Computed values

Crystal; Functional; Remark; Result
Li (110) [Im-3m] on top of LaPd3 (110) [Pm-3m]; r2SCAN+rVV10; -; "work of separation 2.44 J/m²; shortest distance across 2.44 Å; contact potential -0.878 eV"
VIr3 (110) [Pm-3m] on top of SrCN2 (01-12) [R-3m]; r2SCAN+rVV10; this method failed a lab check: work of separation; work of separation 1.83 J/m²
Cr (110) on top of CoSi2 (110); r2SCAN+rVV10; this method failed its lab check; "work of separation 4.06 J/m²; work of adhesion (at most twice the metal's surface energy) 4.06 J/m²"
P31c Si3N4(10-10) on P-3m1 MgO2H2(0001); r2SCAN+rVV10; -; "work of separation 1.50 J/m²; shortest distance across 1.62 Å; interface dipole 3.93 eV"
Nb (110) [Im-3m] on top of GeO2 (100) [P4_2/mnm]; r2SCAN+rVV10; this method failed a lab check: work of separation; work of separation 3.81 J/m²
BaZrO3 (110) [Pm-3m] on top of ZnTe (110) [F-43m]; r2SCAN+rVV10; -; "work of separation 1.07 J/m²; shortest distance across 1.96 Å; interface dipole -1.66 eV"
P-6m2 WC(10-10) on P-4m2 InGaP2(001) [zincblende (100)]; r2SCAN+rVV10; this method failed a lab check: work of separation; work of separation 1.93 J/m²
P63mc CdSe(11-20) on I4/mmm Ca2ZnN2(001); r2SCAN+rVV10; -; "work of separation 0.66 J/m²; shortest distance across 2.32 Å; interface dipole 2.46 eV"
SiC (100) [F-43m] on top of Cu2CdSiTe4 (001) [I-42m]; r2SCAN+rVV10; -; "work of separation 2.24 J/m²; shortest distance across 2.03 Å; interface dipole 2.28 eV"
Sr2NBr (0001) [R-3m] on top of Ta3N5 (001) [Cmcm]; r2SCAN+rVV10; -; "work of separation 0.360 J/m²; shortest distance across 2.80 Å; interface dipole -0.308 eV"
AlGaAs2 (112) [P-4m2] [zincblende (110)] on top of MgAs4 (100) [P4_12_12]; r2SCAN+rVV10; -; "work of separation 0.80 J/m²; shortest distance across 2.40 Å; interface dipole 0.26 eV"
Fm-3m Ca(100) on P4/nmm WO3(001); r2SCAN+rVV10; this method failed a lab check: work of separation; work of separation 4.06 J/m²